First-principles data

* Cu₃RhSr (Cmcm, No. 63): r²SCAN states at the Fermi level 0.45 per eV per atom
* Al₃Sn on top of HfO₂: r²SCAN (remark: a learned potential made the glass; this method failed a lab check: effective work function on HfO₂) effective work function 3.62 eV
* Sr2AuAs2 (C2/m): r2SCAN+rVV10 elastic constant (C11) 89.0 GPa, elastic constant (C12) 27.4 GPa, elastic constant (C13) 38.8 GPa, elastic constant (C22) 125 GPa, elastic constant (C23) 38.7 GPa, elastic constant (C33) 83.0 GPa
* Cu2MgSnS4 (I-42m): strained cells' levels (r2SCAN, without spin-orbit coupling) electrons' deformation potential 4.3 eV